Calculated properties

Q: What does r2SCAN+rVV10 give for the (321) surface of HgP₂ [I4₁22]?
A: The surface energy is 0.6 J m⁻².

Task: estimate the r2SCAN+rVV10 result for In4Bi [C2/m].
Answer: bulk modulus 42 GPa

Q: What does r2SCAN+rVV10 with HSE06 band edges give for an Au self-interstitial in Au₂SrS₂ [I4₁/amd] (growth conditions most conducive to defect formation)?
A: The defect formation energy ΔH_D,q (q = +3, E_F = E_V) is 0.95 eV, the defect formation energy ΔH_D,q (q = +2, E_F = E_V) is 0.32 eV, the defect formation energy ΔH_D,q (q = +1, E_F = E_V) is -0.01 eV, the defect formation energy ΔH_D,q (q = 0, E_F = E_V) is 1.66 eV, the defect formation energy ΔH_D,q (q = -1, E_F = E_V) is 3.63 eV and the defect formation energy ΔH_D,q (q = -2, E_F = E_V) is 5.90 eV.

Task: estimate the the Boltzmann equation for a metal (r2SCAN, scaled by Ziman's formula, with PBEsol's spin-orbit correction) result for ZnTa₃ [Fm3̄m].
Answer: r2SCAN Ziman electron-phonon resistivity at 77 K, SOC-corrected where applicable 12.95 μΩ-cm

Task: estimate the r2SCAN + spin-orbit coupling result for Fr2HgCl2F2 [I4/mmm].
Answer: valence-band spin splitting 0.00 meV, spin-splitting parameter α of the valence band 0.00 eV Å, conduction-electron spin splitting 0.00 meV and conduction band spin splitting parameter α_c 0.00 eV Å

Task: estimate the PET-OMat-S (machine-learned potential) result for NbAgSe₃ [Cmcm].
Answer: average volume per atom 22 Å3/atom

Q: What does DFT (LDA) give for PtSnNbS₆ [R3]?
A: The density of states within about 0.2 eV of the Fermi energy is 0.437 states/eV per atom.

Task: estimate the r2SCAN+U result for Mo₂ZnO₄ [P1].
Answer: computed minimum direct band gap 2.59 eV

Task: estimate the DFT (PBEsol) result for K2LiScI2Br4 [I4/m] (-1.5% biaxial strain in the (110) plane) (remark: without LO-TO splitting).
Answer: highest-frequency Γ mode without LO–TO splitting 272 cm^-1

Task: estimate the mTASK result for Mg5Se2Te3 [R3m].
Answer: hole effective mass (harmonic mean over directions) 0.693 m_0

Q: What does DFT (r2SCAN) give for AgNi [Pmma] (ferromagnetically ordered)?
A: The density of states within about 0.4 eV of the Fermi energy is 0.970 states/eV per atom, the spin polarisation of the electronic states near the Fermi level is -61.48 % and the maximum local spin moment is 0.533 μ_B.

Task: estimate the r2SCAN+rVV10 with HSE06 band edges result for Al on the Zn site in In₂Zn₃Se₆ [R3] (growth conditions most conducive to defect formation).
Answer: defect formation energy ΔH_D,q (q = +1, E_F = E_V) -1.10 eV, defect formation energy ΔH_D,q (q = 0, E_F = E_V) 0.76 eV and defect formation energy ΔH_D,q (q = -1, E_F = E_V) 3.35 eV

Task: estimate the DFT (r2SCAN) result for Al₂Zn₂S₅ [P2₁].
Answer: electron effective mass m_n* (density of states) 0.29 m_0, 300 K effective density of conduction-band states N_C 4e+18 cm^-3, CB1–CB2 separation 0.39 eV, effective mass (holes) 1.8 m_0, valence band DOS mass 2.5 m_0 and 300 K effective density of valence-band states N_V 1e+20 cm^-3

Task: estimate the DFT (r2SCAN) result for Ru₃HfDy₂ [P4/mmm].
Answer: electrical resistivity due to phonon scattering at 300 K in the direction of highest conductivity, calculated with r²SCAN 5.87 μΩ-cm, maximum-to-minimum directional resistivity ratio from the r²SCAN functional 1.08, r2SCAN electron-phonon resistivity at 77 K in the Ziman approximation 1.09 μΩ-cm, r2SCAN phonon-limited TCR at 300 K 0.352 % per K, Drude relaxation time at 300 K (r2SCAN) 22.1 fs and r2SCAN plasma frequency 6.07 eV

Q: What does r2SCAN with HSE06 band edges give for Zn on the Li site in Li₂PtI₆O₁₈ [P3] (at (0, 0, 0), Wyckoff 1a)?
A: The ZPL energy for hole capture by the 0 charge state is 2.31 eV, the lattice relaxation energy for hole capture by the 0 charge state is 1.03 eV, the mean energy of the phonons coupled to hole capture by a centre of charge 0 is 57 meV, the lower bound on the Huang–Rhys factor S for hole capture in charge state 0 is 18.2, the classical energy barrier for hole capture by multiphonon emission at charge 0 is 0.40 eV and the photoluminescence peak energy for radiative recombination of a valence-band hole with the defect in charge state 0 is 1.28 eV.

Q: What does DFT (r2SCAN) give for Pd9Al2Te [P4/mmm]?
A: The density of states at the Fermi energy including spin-orbit interaction is 0.66 per eV per atom.

Q: What does r2SCAN+rVV10 give for AlInTe₃ [Cc]?
A: The E_f is -0.5 eV atom⁻¹.

Q: What does r2SCAN+rVV10 give for TmTl(110) on a GeSb₂Te₄(0001) substrate?
A: The closest atomic contact across the interface is 2.96 angstrom and the interface dipole potential is -0.306 eV.

Q: What does DFT (r2SCAN) give for the (001) surface of Al₄Fe₅Si [P4/mmm] (Fe-terminated, with Al, Fe, Al and Fe beneath and, on the other side, Al-terminated, with Fe, Al and Fe beneath)?
A: The average surface energy of the two slab faces is 2.64 J m⁻² and the mean direction-averaged surface stress (tensile positive) is 1.2 N/m.

Task: estimate the DFT (r2SCAN) result for MnCs₂Cl₄ [I4/mmm] (remark: not the ground state).
Answer: net magnetization 0.7 μB per atom

Q: What does r2SCAN+rVV10 give for Bi₁₂Rh₄La [Im3̄]?
A: The imaginary part of the interband dielectric function at 3 eV is 16 and the imaginary part of the interband dielectric function at 5 eV is 6.6.

Task: estimate the r2SCAN with HSE06 band edges result for F on the O site in GeSe₂O₆ [Pa3̄].
Answer: (+/0) donor level above the valence band 2.70 eV, (+/0) donor level below the conduction band 2.39 eV, (0/-) acceptor level above the valence band 4.10 eV and (0/-) acceptor level below the conduction band 0.99 eV

Task: estimate the DFT (r2SCAN) result for GaPt₆W [P4/mmm].
Answer: maximum ρλ over the transport axes 48.3 ×10⁻¹⁶ Ω m²

Task: estimate the SevenNet-l3i5 (machine-learned potential) result for MoHf₂CN₂ [Imm2].
Answer: lowest ω_opt(Γ) (< 0 if imaginary) 81.06 cm^-1